r²SCAN predicts that rhombohedral Mo6Cr7 (R-3m) has an interband ε2 (0.5 eV) of 124, an interband ε2 (0.75 eV) of 82, an interband ε2 (1 eV) of 56, an interband ε2 (1.25 eV) of 45, an interband ε2 (1.5 eV) of 41 and an interband ε2 (2 eV) of 35.
r²SCAN predicts that Mn3PtN antiperovskite has a computed band gap with spin-orbit coupling of 0.00 eV.
DD-RSH-CAM predicts that C incorporated on the Ga sublattice in zinc-blende GaAs has a zero phonon line (hole capture at charge 0) of 1.06 eV, a relaxation energy (hole capture at charge 0) of 0.20 eV, a mean phonon energy (hole capture at charge 0) of 26 meV, a lower bound on the Huang Rhys factor (hole capture at charge 0) of 7.6, a classical barrier to nonradiative capture (hole capture at charge 0) of 0.94 eV and an emission peak if radiative (hole capture at charge 0) of 0.86 eV.
PET-OMAD-S (machine-learned potential) predicts that the (11-20) surface plane of rhombohedral Na3LaCl6 (R-3) (film thickness 7.0 Å) has a surface energy of 0.08 J/m2.